Simulation summary

FeCoB2 in Pmn21, No. 31; DFT-r2SCAN; energy above hull 34 meV/atom; cohesive energy 5.69 eV/atom; states at Fermi level 0.45 per eV per atom; unenhanced Sommerfeld coefficient 4.28 mJ/(mol K²); density 7.23 g/cm³
Ba2AsTe4 in P21/m, No. 11; r2SCAN+rVV10; energy above hull 96 meV/atom; cohesive energy 3.64 eV/atom; states at Fermi level 0.16 per eV per atom; unenhanced Sommerfeld coefficient 2.59 mJ/(mol K²); density 5.66 g/cm³; formation energy with spin-orbit coupling -1.131 eV/atom
HfVAu4 in P4/mmm, No. 123; DFT-r2SCAN; energy above hull 8 meV/atom; cohesive energy 4.50 eV/atom; states at Fermi level 0.37 per eV per atom; unenhanced Sommerfeld coefficient 5.22 mJ/(mol K²); density 15.99 g/cm³; formation energy with spin-orbit coupling -0.410 eV/atom
La5Pd in Cmmm, No. 65; DFT-r2SCAN; energy above hull 68 meV/atom; cohesive energy 4.19 eV/atom; states at Fermi level 1.23 per eV per atom; unenhanced Sommerfeld coefficient 17.46 mJ/(mol K²); density 6.63 g/cm³
La6BiP2Se3 in C2/m; r2SCAN+rVV10; energy above hull 37 meV/atom; cohesive energy 5.58 eV/atom; states at Fermi level 0.39 per eV per atom; unenhanced Sommerfeld coefficient 10.9 mJ/(mol K²); density 6.33 g/cm³; formation energy with spin-orbit coupling -1.982 eV/atom
Y2Ni9Al in Cmmm, No. 65; DFT-r2SCAN; energy above hull 3 meV/atom; cohesive energy 4.86 eV/atom; states at Fermi level 0.70 per eV per atom; unenhanced Sommerfeld coefficient 19.9 mJ/(mol K²); density 7.51 g/cm³; vs lab value: YNi4.5Al0.5 (alloy, Haucke compound, P6/mmm): Sommerfeld coefficient = 26.88 mJ/(mol K²) (polycrystal, low-temperature calorimetry)
La4YC10 in Fmmm; DFT-r2SCAN; energy above hull 35 meV/atom; cohesive energy 6.71 eV/atom; states at Fermi level 0.33 per eV per atom; unenhanced Sommerfeld coefficient 11.7 mJ/(mol K²); density 5.12 g/cm³
Hf2Be17 in R-3m; DFT-r2SCAN; energy above hull 0.0 meV/atom; cohesive energy 4.31 eV/atom; states at Fermi level 0.16 per eV per atom; unenhanced Sommerfeld coefficient 7.0 mJ/(mol K²); density 4.83 g/cm³; formation energy with spin-orbit coupling -0.244 eV/atom; vs lab value: density = 4.78 g/cm³ (rhombohedral, X-ray density)
Mg3Ga3Al in C2/m, No. 12; DFT-r2SCAN; energy above hull 39 meV/atom; cohesive energy 2.57 eV/atom; states at Fermi level 0.27 per eV per atom; unenhanced Sommerfeld coefficient 4.48 mJ/(mol K²); density 3.78 g/cm³
C15 CaAl2 in Fd-3m; DFT-r2SCAN; energy above hull 0.0 meV/atom; cohesive energy 3.45 eV/atom; states at Fermi level 0.41 per eV per atom; unenhanced Sommerfeld coefficient 2.88 mJ/(mol K²); density 2.46 g/cm³; vs lab value: density = 2.405 g/cm³ (X-ray density)
Sr2AgSn3 in Pmm2; DFT-r2SCAN; energy above hull 39 meV/atom; cohesive energy 3.26 eV/atom; states at Fermi level 0.34 per eV per atom; unenhanced Sommerfeld coefficient 4.80 mJ/(mol K²); density 5.69 g/cm³; formation energy with spin-orbit coupling -0.554 eV/atom
Pd6Ag5Zn in Cmmm, No. 65; DFT-r2SCAN; energy above hull 38 meV/atom; cohesive energy 3.51 eV/atom; states at Fermi level 0.39 per eV per atom; unenhanced Sommerfeld coefficient 11.0 mJ/(mol K²); density 10.94 g/cm³
Ca5Zn4Sn in P4/mmm, No. 123; DFT-r2SCAN; energy above hull 100 meV/atom; cohesive energy 2.28 eV/atom; states at Fermi level 0.58 per eV per atom; unenhanced Sommerfeld coefficient 13.6 mJ/(mol K²); density 3.84 g/cm³; formation energy with spin-orbit coupling -0.326 eV/atom
Pt2CoGa in P4/mmm, No. 123; DFT-r2SCAN; energy above hull 28 meV/atom; cohesive energy 5.15 eV/atom; states at Fermi level 0.27 per eV per atom; unenhanced Sommerfeld coefficient 2.56 mJ/(mol K²); density 15.35 g/cm³; formation energy with spin-orbit coupling -0.394 eV/atom
Ho2Fe17C3 in R-3m, No. 166; DFT-r2SCAN; energy above hull 47 meV/atom; states at Fermi level 0.52 per eV per atom; unenhanced Sommerfeld coefficient 26.8 mJ/(mol K²); density 8.01 g/cm³; net moment without 4f moments 41.83 μB per formula unit
Hf3Rh4 in R-3, No. 148; DFT-r2SCAN; energy above hull 11 meV/atom; cohesive energy 6.77 eV/atom; states at Fermi level 0.59 per eV per atom; unenhanced Sommerfeld coefficient 9.66 mJ/(mol K²); density 13.51 g/cm³; formation energy with spin-orbit coupling -0.941 eV/atom